- Ti2VO4 (C2/c): r2SCAN+U volume of the unit cell (28 atoms) 315.3 Å³
- SmPdIn (P-62m): r2SCAN cell volume 202.7 Å³, number of atoms in the cell 9
- Mo3Rh5 (Amm2): PBEsol volume of the unit cell (Z = 2) 224.3 Å³
- TiNbWAl (P4mm): PBEsol volume of the conventional unit cell 64.54 Å³, number of atoms in the cell 4
- FeNb2Se4 (Cm): r2SCAN unit cell volume 286.2 Å³, number of atoms in the cell 14
- PtSe (F-43m): PET-MAD-S 1.6 (machine-learned potential) unit cell volume 179.3 Å³, number of formula units Z 4
- MnPd5Sb (P4/mmm): r2SCAN volume of the conventional unit cell 116.6 Å³, number of formula units Z 1, volume per atom 16.66 Å³
- Gd2Zr2N3 (C2/m): r2SCAN volume of the conventional unit cell 222.3 Å³, number of atoms in the cell 14, volume per atom 15.88 Å³
- HfZr3Ti4Ge4 (Amm2): PET-OMat-S (machine-learned potential) unit cell volume 433.1 Å³, number of atoms in the cell 24, volume per atom 18.05 Å³
- strontium disilicide (P6/mmm): PET-OMAD-S (machine-learned potential) volume of the unit cell (3 atoms) 66.27 Å³
- Y2Rh2Cu (Immm): PBEsol volume of the unit cell (10 atoms) 187.7 Å³
- Gd2P3N7 (P-421m): r2SCAN cell volume V (24 atoms) 277.9 Å³